1. zinc-blende boron nitride (F-43m), Pt_i migration, net charge 0: HSE06 energy barrier for three-dimensional migration 4.15 eV
2. Na2AlO(BO3) (Pna21): r2SCAN theoretical density 2.49 g/cc, crystal binding energy relative to isolated atoms 5.43 eV/atom
3. KNaHfTe3 (C2/m): r2SCAN+rVV10 EFG tensor eigenvalue V_zz for K -0.94 ×10²¹ V/m², K quadrupolar asymmetry parameter η_Q 0.09, magnitude of e²qQ/h at the K site 1.38 MHz, highest zero-field quadrupole resonance frequency of the K nuclei 0.688 MHz, EFG tensor eigenvalue V_zz for Hf -2.52 ×10²¹ V/m², Hf quadrupolar asymmetry parameter η_Q 0.27
4. Y2IrCu (P4/mmm): r2SCAN E_form -0.58 eV/atom